First-principles data

We ran r2SCAN on CsBaHgF6 (cesium barium mercury fluoride) in Imma and found that its E above hull is 29 meV/atom, its E_coh is 3.59 eV atom⁻¹, its density is 5.08 g/cc and its ΔE_f with SOC is -2.655 eV atom⁻¹.

When N(i) in SrMg4Ga2 intermetallic in Cmmm is calculated with revTPSS, the total magnetic moment of the cell with one extra N atom relative to the pristine cell is 0.00 Bohr magnetons.

When Ti7V6 intermetallic in R-3m is calculated with r2SCAN, the saturation magnetisation μ_0M_s is 0.25 T and the Fermi-level spin polarization is -30 %.

We ran LDA on AlIn3AsSb3 in Pmm2 and found that its ΔE_f is -0.13 eV atom⁻¹.

When Tl2ThI4Cl2 in C2/m is calculated with r²SCAN+rVV10, the EFG V_zz (Tl) is -2.24 ×10²¹ V/m², the asymmetry parameter of the electric field gradient at Tl is 0.07, the EFG V_zz (Th) is -32.4 ×10²¹ V/m², the asymmetry parameter of the electric field gradient at Th is 0.08, the unsigned quadrupole coupling constant (QCC) of Th is 2434 MHz and the highest nuclear quadrupole resonance frequency of thorium is 729 MHz.

We ran r²SCAN+U and HSE06 on ZnFeTi(PO4)3 in R3c and found that its ε_s is 11.5.

When Sr(NO2)2·H2O in P21 is calculated with HSE06, the calculated bandgap is 4.20 eV.

We ran r2SCAN on LiRhH3 (lithium rhodium hydride) in Pm-3m and found that its interband part of Im ε(ω) at a photon energy of 3 eV is 4.1 and its interband part of Im ε(ω) at a photon energy of 5 eV is 2.4.

We ran HSE06+BSE on Rb2ZrBr6 (rubidium zirconium bromide) in Fm-3m and found that its lowest direct exciton binding energy is 1.642 eV and its photon energy of the first optically allowed exciton resonance is 2.753 eV.

When cadmium orthosilicate in Fddd is calculated with HSE06, the calculated minimum direct energy gap is 3.323 eV.

We ran HSE06 on Sc3Pd2In4 intermetallic in P-6 and found that its ΔE_f is -0.79 eV atom⁻¹.

We ran r²SCAN+rVV10 with HSE06 band edges on V(S) in ordered SrSe0.75S0.25 in P4/mmm (in the growth limit that most favours this defect) (remark: further charges may be stable) and found that its formation energy at the VBM for charge state +2 is -3.58 eV, its formation energy at the VBM for charge state +1 is -2.23 eV and its formation energy at the VBM for charge state 0 is 0.39 eV.

When the (10-11) surface of 2H-CuInO2 in P63/mmc (ending in half a plane of In over O) is calculated with r2SCAN, the workfunction is 4.87 eV.

When interstitial Cu in cristobalite-type BPO4 in I-4 is calculated with DD-RSH-CAM (remark: further charges may be stable), the (2+/+) level relative to the valence band maximum is 4.85 eV and the (2+/+) level's depth below the conduction band minimum is 7.57 eV.

We ran HSE06 on Mg(In) in Cu2In2Se3S in C2 and found that its (0/−) level relative to the valence band maximum is 0.04 eV and its (0/−) level's depth below the conduction band minimum is 0.84 eV.

When Mg3In2 intermetallic in R-3m is calculated with r2SCAN, the spectral width of the hyperbolic regime is 0.00 eV and the average imaginary part of the interband relative permittivity (800–2500 nm) is 40.